Calculated properties

At the r²SCAN level, AlFeHf (Imma, no. 74) shows an energy width ΔE of the hyperbolic window of 0.00 eV and an interband ε2 averaged over 800–2500 nm of 35. According to r²SCAN, Ca₃In₇Pd₄ (C2/m, no. 12) has an energy width ΔE of the hyperbolic window of 0.00 eV and an interband ε2 averaged over 800–2500 nm of 51. According to r2SCAN+rVV10, CaLa₂N (R3̄m, no. 166) has an energy width ΔE of the hyperbolic window of 0.00 eV and an interband ε2 averaged over 800–2500 nm of 29. According to r²SCAN, LaRuZn₄ (Pmma, no. 51) has an energy width ΔE of the hyperbolic window of 0.00 eV and an interband ε2 averaged over 800–2500 nm of 41.